First-principles data

r2SCAN with HSE06 band edges run on orthorhombic CuAlSeS in No. 24, S on the Se site, in the growth that favours it most finished: defect formation energy at mid-gap = 0.02 eV
r2SCAN with HSE06 band edges run on orthorhombic magnesium silicon diphosphide (MgSiP2) in No. 33, Mg on the Si site, in the growth that favours it most (remark: further charges may be stable) finished: defect formation energy at mid-gap = 1.73 eV
r2SCAN+rVV10 with HSE06 band edges run on monoclinic Sr2ZnSbP in No. 11, H interstitial defect, in the growth that favours it most finished: defect formation energy at mid-gap = 0.67 eV
r2SCAN+rVV10 with HSE06 band edges run on trigonal Zn2TeSe in No. 156, Al on the Zn site, site 1b at 1/3 2/3 0.47, in the growth that favours it most finished: defect formation energy at mid-gap = 0.06 eV